Computed values

formula, space group, method, result
trigonal Tl₂SeO₃ (thallium selenite), #147, r2SCAN+rVV10, unit cell volume 239.5 Å³; number of formula units Z 2; volume per atom 19.96 Å³
K4Au4Se7S, Imm2, hybrid DFT (HSE06), unit cell volume (32 atoms) 905.5 Å³
Mg2CdSnS4, R3m, DFT (r2SCAN), unit cell volume (hexagonal axes) 482.2 Å³; number of formula units Z 3
cubic CuLaMgZn, #216, rev-vdW-DF2, unit cell volume (Z = 4) 344.6 Å³
W3MoS8, Cm, PET-MAD-S 1.6+D3(BJ) (machine-learned potential), unit cell volume (24 atoms) 428.0 Å³
orthorhombic MoB (molybdenum monoboride), #62, DFT (r2SCAN), unit cell volume (16 atoms) 165.0 Å³
B19 IrW, #51, BLYP, unit cell volume (4 atoms) 63.05 Å³; volume per atom 15.76 Å³
tetragonal As₄Fe₅, #99, DFT (r2SCAN), unit cell volume (9 atoms) 147.2 Å³